Computed values

HfSi/Cd₂SeTe(001) Schottky contact by r²SCAN with HSE06 band edges (remark: this method failed a lab check: a barrier's change between two contacts on one III–V crystal; this method failed a lab check: a barrier's change between two nitrides or other such compounds on Si or Ge) => electron barrier 0.23 eV, hole barrier 0.87 eV
Ir(111)/LiF(001) interface by r²SCAN+rVV10 with HSE06 band edges => electron barrier 7.44 eV
monolayer ZrS2 on NbSe2 by r²SCAN+rVV10 with HSE06 band edges (remark: this method failed a lab check: a barrier's change between two contacts, against spectra) => electron barrier 0.680 eV, hole barrier 1.31 eV
In substituting for Ge or Si at the Ti₅Si₃(0001)/Si₀.₅Ge₀.₅(111) interface, 2D concentration of 1.88×10¹⁴ atoms per cm² by r2SCAN meta-GGA (remark: another sort of site lies lower; an idealized interface; this method failed its lab check) => electron barrier 0.53 eV, hole barrier 0.07 eV
tetragonal TiAlN₂(001) [rock salt (100)] contact on monoclinic As₂S₃(010) by r²SCAN+rVV10 with HSE06 band edges (remark: this method failed a lab check: a barrier's change between two metals on one substrate) => electron barrier 1.36 eV, hole barrier 1.34 eV
monoclinic Pt₅Se₄(001) contact on tetragonal CsAgO(101) by r²SCAN+rVV10 with HSE06 band edges (remark: this method failed a lab check: a barrier's change between two metals on one substrate) => electron barrier 1.79 eV, hole barrier 0.94 eV
Ag₃Sn/AlGaN₂(101̄0) Schottky contact by r²SCAN with HSE06 band edges (remark: this method failed its lab check) => electron barrier 2.12 eV, hole barrier 2.06 eV
P6422 TaSi2(0001) on P-3m1 BaMg2Sb2(0001) by r²SCAN+rVV10 with HSE06 band edges (remark: this method failed a lab check: a barrier's change between two metals on one substrate) => electron barrier 0.38 eV, hole barrier 0.78 eV
tetragonal Pd₄S(110) contact on cubic LiF(100) by r²SCAN+rVV10 with HSE06 band edges (remark: this method failed a lab check: a barrier's change between two metals on one substrate) => electron barrier 5.96 eV, hole barrier 5.89 eV
P-3m1 Co2AlSi2(0001) on Cmcm Ta3N5(001) by r²SCAN+rVV10 with HSE06 band edges (remark: this method failed a lab check: a barrier's change between two metals on one substrate) => electron barrier 0.168 eV, hole barrier 2.07 eV
Nb(110)/quartz-type SiO₂(0001) interface by r²SCAN+rVV10 with HSE06 band edges => electron barrier 2.19 eV
orthorhombic Pd₃S(111) contact on cubic SrZrO₃(100) by r²SCAN+rVV10 with HSE06 band edges (remark: this method failed a lab check: a barrier's change between two metals on one substrate) => electron barrier 2.58 eV, hole barrier 2.27 eV